Calculated properties

Formula, Symmetry, Method, Remark, Result
orthorhombic BaSi₆, "Cmcm, no. 63", GGA-PBE, -, unit cell volume 563.7 Å³; number of atoms in the cell 28; volume per atom 20.13 Å³
Al2PAs, I-42d, HSE, -, unit cell volume 345.8 Å³; number of formula units Z 4
orthorhombic Au₃Pt₅Ti, "Imm2, no. 44", r²SCAN, -, unit cell volume (18 atoms) 286.1 Å³
tetragonal RuCu₂Pb₂Sr₂O₈Cl, "P4/mmm, no. 123", r2SCAN+U, -, unit cell volume (16 atoms) 230.6 Å³; volume per atom 14.41 Å³
rhombohedral Ga₄InAsSb₄, "R3m, no. 160", PET-OMat-S (machine-learned potential), -, unit cell volume (hexagonal axes) 901.7 Å³; number of formula units Z 3
tetragonal Pt₂Pd₄Sr, "I4/mmm, no. 139", r²SCAN, -, unit cell volume (14 atoms) 244.2 Å³
cubic NiCu₇, "Fm-3m, no. 225", PET-OMat-S (machine-learned potential), -, unit cell volume 372.0 Å³; number of formula units Z 4; volume per atom 11.62 Å³
MgGeAs2, I-42d, GGA-PBEsol, -, unit cell volume 394.3 Å³; number of atoms in the cell 16
orthorhombic Ga₃PBi₂, "Imm2, no. 44", SevenNet-l3i5 (machine-learned potential), -, unit cell volume 341.8 Å³; number of formula units Z 2; volume per atom 28.48 Å³
hexagonal Mo₃KTe₃, "P6₃/m, no. 176", r²SCAN, -, unit cell volume 383.2 Å³; number of formula units Z 2
Ba2CuCr2F14, C2/c, r2SCAN+U, -, unit cell volume 1074 Å³; number of formula units Z 4; volume per atom 14.13 Å³
orthorhombic Fe₆NiCo, "Cmmm, no. 65", r²SCAN, -, unit cell volume 183.5 Å³; number of formula units Z 2
monoclinic AgNCO, "P2₁/m, no. 11", r2SCAN+D3(BJ), -, unit cell volume 112.6 Å³; number of atoms in the cell 8
cubic EuTe, "Fm-3m, no. 225", MACE-MPA-0 (machine-learned potential), -, unit cell volume 277.9 Å³; number of formula units Z 4; volume per atom 34.74 Å³
rhombohedral ordered W₀.₆₂₅Mo₀.₃₇₅, "R32, no. 155", r²SCAN, -, unit cell volume (hexagonal axes) 385.0 Å³; number of atoms in the cell 24
hexagonal PtFe₃Nb₂, "P6₃/mmc, no. 194", r²SCAN, -, unit cell volume (12 atoms) 173.5 Å³
rhombohedral MoTa₆, "R-3, no. 148", EAM (force field), -, unit cell volume (hexagonal axes) 369.6 Å³; number of atoms in the cell 21
orthorhombic TeSeO₄, "Pmmn, no. 59", r2SCAN+rVV10, -, unit cell volume 185.6 Å³; number of formula units Z 2
rhombohedral BSe, "R-3m, no. 166", HSE06+D3, -, unit cell volume (hexagonal axes) 184.9 Å³; number of formula units Z 6
tetragonal Ru₂CaSrO₆, "I-42m, no. 121", LDA, -, unit cell volume (20 atoms) 225.6 Å³
L12 Zn₃Nb, -, r²SCAN, -, unit cell volume 59.36 Å³; number of formula units Z 1
tetragonal Ni₃Sb, "I4/mmm, no. 139", HISS, doubtful: it relaxed to a cell whose proportions differ from the given one's by over 8%, unit cell volume (8 atoms) 98.17 Å³
tetragonal InMg₂CuTe₄, "I-4, no. 82", r2SCAN+rVV10, -, unit cell volume 505.8 Å³; number of formula units Z 2
La2CoTiAsN3, P4/nmm, r²SCAN, -, unit cell volume (Z = 2) 248.8 Å³
ideal beta-cristobalite GeO₂, "Fd-3m, no. 227", GGA-PBE, -, unit cell volume 509.3 Å³; number of atoms in the cell 24
FeCo2Pt, C2/m, GGA-PBEsol, -, unit cell volume 97.99 Å³; number of formula units Z 2
CoPt, Pnma, MS-B86bl, -, unit cell volume (8 atoms) 105.5 Å³
baddeleyite-type NbNO, "P2₁/c, no. 14", GGA-PBEsol, -, unit cell volume 126.5 Å³; number of formula units Z 4
monoclinic InCuBaF₇, "P2₁/c, no. 14", r2SCAN+U, -, unit cell volume (Z = 4) 567.2 Å³
γ-TiH, "P4₂/mmc, no. 131", PET-OMat-S (machine-learned potential), -, unit cell volume 40.16 Å³; number of atoms in the cell 4; volume per atom 10.04 Å³
trigonal Ru₄W₃Ta₂, "P-3m1, no. 164", PET-OMat-S (machine-learned potential), -, unit cell volume 142.5 Å³; number of atoms in the cell 9
trigonal Cu₅NiRu₂, "P3m1, no. 156", PET-OMat-S (machine-learned potential), -, unit cell volume (Z = 1) 99.05 Å³; volume per atom 12.38 Å³